[r2SCAN+U] rhombohedral Ba5Mn3Os2O15 in R-3m: cell volume V (hexagonal axes) = 1030 Å³, number of atoms in the cell = 75
[r2SCAN+U] rhombohedral CoBO3 in R-3c: cell volume V (hexagonal axes, Z = 6) = 235.2 Å³
[rev-vdW-DF2] hcp Ru in P63/mmc: cell volume V = 27.51 Å³, number of atoms in the cell = 2
[r2SCAN0] monoclinic Zr8Pd5Pt3Sn2Ge2Si4 in Cm: cell volume V (48 atoms) = 926.7 Å³
[r2SCAN] SnSi2O6 in C2/c: cell volume V = 437.7 Å³, number of formula units Z = 4, volume per atom = 12.16 Å³
[r2SCAN] tetragonal Li2BaTiO4 in I-42m: cell volume V = 212.6 Å³, number of atoms in the cell = 16
[optB88-vdW] Ba2BiTaO6 in R-3: cell volume V (hexagonal axes, Z = 3) = 485.2 Å³
[r2SCAN] tetragonal Al3B2As5 in I-4m2: cell volume V (20 atoms) = 379.5 Å³, volume per atom = 18.97 Å³